Calculated properties

Task: estimate the r2SCAN+U shifted to the HSE06 gap result for Pb₅Ti₅O₁₄ (lead titanium oxide) (space group P1).
Answer: zero-frequency electronic refractive index 2.64, high-frequency relative permittivity 6.97, optical constant n at 589 nm 3.05, zero-frequency electronic birefringence Δn(0) 0.107, double refraction for 589 nm light 0.338 and direct absorption onset at α = 1 μm⁻¹ 1.45 eV

Task: estimate the HSE06 hybrid DFT result for Cd₅STe₄ (space group I4̄) (+1.12% [001]/[110] shear strain).
Answer: softest optical mode frequency at q = 0 (negative if unstable) 43.60 cm-1

Task: estimate the r2SCAN meta-GGA result for La₄Ir₂Sn₃Ge₂ (lanthanum iridium tin germanide) (space group C2/m).
Answer: average interband dielectric loss factor ε″ over the 800–2500 nm band 22

Task: estimate the SCAN result for Pb₃HgTe₄ (lead mercury telluride) (space group P4/mmm) (at a pressure of 8 GPa).
Answer: computed band gap 0.00 eV

Q: What does r2SCAN with HSE06 band edges give for a niobium-site vacancy in Nb₂Pd₃Se₈ (niobium palladium selenide) (space group Pbam) (under the most favorable growth conditions for the defect)?
A: The formation energy (E_F = E_g/2) is 2.51 eV.

Q: What does r2SCAN meta-GGA give for intermetallic Ca₂PdAu (space group Fm3̄m)?
A: The DOS(E_F) (with SOC) is 0.54 per eV per atom.

Task: estimate the HSE06 hybrid DFT result for Ag₂CdVTe₄ (silver cadmium vanadium telluride) (space group I4̄2m) (uniaxially strained by -1% along [001]).
Answer: volume per atom 32.3 Å^3/atom

Task: estimate the r2SCAN meta-GGA result for MnPt₇Ge₂ (manganese platinum germanide) (space group I4/mmm).
Answer: magnitude of m_s(Mn) with SOC 4.17 μ_B

Task: estimate the r2SCAN+rVV10 result for P₂Se₇ (space group P2₁/c).
Answer: P–Se nearest-neighbor distance 2.10 Å and shortest Se–Se distance 2.33 Å

Q: What does r2SCAN+rVV10 give for a film of P4/mmm BaNb₄O₆(001) on R3̄m Bi(011̄2)?
A: The work per unit area to separate the interface into two free surfaces is 0.74 J/m2, the shortest nearest-neighbor distance across the interface is 3.11 Å and the work function difference (BaNb₄O₆ minus Bi) is -0.91 eV.

Q: What does r2SCAN meta-GGA give for NaAgO (space group I4/mmm) (at 300 K)?
A: The κ_ph ∥ a is 4.8 W/(m·K), the lattice contribution to the b-axis thermal conductivity is 4.8 W/(m·K) and the κ_lat (c axis) is 5.6 W/(m·K).

Q: What does rev-vdW-DF2 give for a neutral germanium-on-gallium antisite defect in V₅GaGe₂ (vanadium gallium germanide) (space group C2/c) (32-site supercell)?
A: The D(E) averaged from about 0.4 eV below to about 0.4 eV above E_F is 0.830 states/eV per atom.

Q: What does r2SCAN meta-GGA give for intermetallic LaPdAgZn (space group R3m)?
A: The unsigned quadrupole coupling constant (QCC) of Pd is 158 MHz, the highest NQR transition frequency for Pd is 47.5 MHz, the V_zz at the Ag nucleus is 9.98 ×10²¹ V/m², the EFG asymmetry parameter η at the Ag site is 0.00, the V_zz at the Zn nucleus is 7.57 ×10²¹ V/m² and the EFG asymmetry parameter η at the Zn site is 0.00.

Q: What does r2SCAN meta-GGA give for InV₂O₅ (indium vanadium oxide) (space group Cmcm)?
A: The V–O nearest-neighbor distance is 1.84 Å and the In–O nearest-neighbor distance is 2.08 Å.

Task: estimate the DFT-LDA result for intermetallic Hf₄AgZn (space group P4/mmm) (remark: doubtful: it includes the strain energy of another functional's geometry).
Answer: E_form -0.14 eV atom⁻¹

Task: estimate the r2SCAN meta-GGA result for SrAgP (space group I41md).
Answer: splitting of the top two valence bands 0.53 eV

Q: What does r2SCAN shifted to the HSE06 gap give for TlCuF5 (space group C2/c)?
A: The RI at 589 nm (vibration direction 6° from b) is 1.63, the n at 589 nm along the indicatrix axis 6° from the crystallographic c axis is 1.67 and the RI (589 nm, ⊥ bc plane) is 1.97.

Q: What does r2SCAN+rVV10 with HSE06 band edges give for Si on Ga's site in Bi3GaS6 (space group Cmc21) (in the growth that favours it most)?
A: The formation energy (E_F = E_g/2) is -0.33 eV.

Q: What does DFT (PBEsol) give for Li₃TaSe₄ (lithium tantalum selenide) (space group P4̄3m)?
A: The softest optical mode frequency at q = 0 (negative if unstable) is 49.57 cm-1, the direction-averaged optical dielectric constant is 3.463, the long-wavelength index of refraction (isotropic average) is 1.861 and the optical birefringence (extraordinary minus ordinary) is 0.000.

Q: What does r2SCAN meta-GGA give for intermetallic SrNi₃Sn₂ (space group C2/m)?
A: The interband ε_2 at 3 eV is 7.9 and the interband ε_2 at 5 eV is 7.0.

Task: estimate the r2SCAN+rVV10 result for LaAs₂ (lanthanum arsenide) (space group P2₁/c) (evaluated at temperature T = 300 K).
Answer: κ_ph ∥ a 5.0 W/(m·K), lattice contribution to the b-axis thermal conductivity 3.9 W/(m·K) and κ_lat (c axis) 4.7 W/(m·K)

Task: estimate the r2SCAN+rVV10 result for BaCu2GeSe4 (space group P3121).
Answer: shear modulus 27.2 GPa, Young's modulus 69.8 GPa, Poisson ratio (ν) 0.28, theoretical density 5.51 g cm⁻³, inverse volume compressibility 53.5 GPa and A_U 0.00
When BaCu2GeSe4 (trigonal, P31) is measured, the density is 5.462 g/cm³ (single crystal, from X-ray cell).

Q: What does AMSET without the carriers' screening of phonons (r2SCAN's bands fitted to HSE06's, with spin-orbit coupling) give for Be₂SnGeAs₄ (space group I4̄)?
A: The hole mobility at 600 K (AMSET) is 173 cm² V⁻¹ s⁻¹, the (S²σ)_max for hole doping (AMSET, T = 600 K) is 40.2 μW/(cm K²), the AMSET-predicted Seebeck coefficient α at n_h = 10¹⁹ cm⁻³ and T = 600 K is 340 μV/K, the ZT_max (p-type, T = 600 K, κ_ph assumed) is 1.06, the second-best-axis μ_p at 600 K computed with AMSET is 181 cm² V⁻¹ s⁻¹ and the inverse hole lifetime due to polar phonons in the impurity-free crystal at 600 K is 23.2 per ps.

Q: What does r2SCAN meta-GGA give for intermetallic ScAu₃ (space group Pmmn)?
A: The unscreened free-carrier plasma energy ħω_p is 4.87 eV, the minimum Drude plasma frequency over polarization directions is 3.98 eV, the lowest plasmon energy is 11.08 eV, the plasmonic figure of merit −ε′/ε″ at 633 nm is 0.17, the solar-weighted absorptance of an optically thick sample is 41 % and the visible light transmittance of a 10 nm film is 33 %.

Q: What does r2SCAN meta-GGA give for ScIn₂N₃ (scandium indium nitride) (space group P3m1) (under biaxial strain of +2% in the (0001) plane, other dimensions fixed)?
A: The elastic strain energy is 11.96 meV atom⁻¹ and the half-trace of the in-plane stress tensor (compression negative) is 6.328 GPa.

Task: estimate the r2SCAN with spin–orbit coupling result for Rb3Sn2(SO4)2Cl3 (space group C2/m).
Answer: energy separation of the spin-split valence bands 0.00 meV, VB spin-splitting coefficient α 0.00 eV Å, conduction-band spin splitting Δ_c 0.00 meV and linear spin-splitting coefficient of the conduction band 0.00 eV Å

Task: estimate the MACE-MPA-0 (machine-learned potential) result for Ta₆RhSb (tantalum rhodium antimonide) (space group P4̄m2) ((2+2) SL).
Answer: volume per atom 17.7 Å^3/atom

Q: What does r2SCAN+rVV10 give for Ba6AsSe2I3 (space group C2/m)?
A: The plasma frequency is 2.96 eV, the √⟨v_F²⟩ is 5.92 ×10⁵ m/s, the electrical resistivity times electron MFP is 34.1 ×10⁻¹⁶ Ω m², the minimum plasma frequency is 2.73 eV, the ħω_p (max) is 3.09 eV and the ρ_0λ along the best axis is 31.9 ×10⁻¹⁶ Ω m².

Q: What does r2SCAN meta-GGA give for intermetallic Ti₅FeZn₄ (space group P4/mmm)?
A: The magnetic moment at the Fe site is 1.63 μ_B.

Q: What does r2SCAN+rVV10 give for single-layer SnSe in contact with Zn(0001)?
A: The unrelaxed W_sep is 0.570 J/m2, the out-of-plane spacing between the 2D layer and the electrode is 3.02 Å, the contact work function is 4.26 eV and the ΔE_vac on adding the sheet is -0.206 eV.

Task: estimate the MACE-MPA-0 (machine-learned potential) result for Pb2Si3O8 (space group C2/m) (remark: without LO-TO splitting).
Answer: maximum zone-center phonon frequency (no LO-TO splitting) 781 cm-1

Q: What does r2SCAN meta-GGA give for Dy2Ru2O7 (space group Fd-3m)?
A: The average QTAIM charge of Dy is 2.23 e, the average QTAIM charge of Ru is 1.90 e and the average QTAIM charge of O is -1.18 e.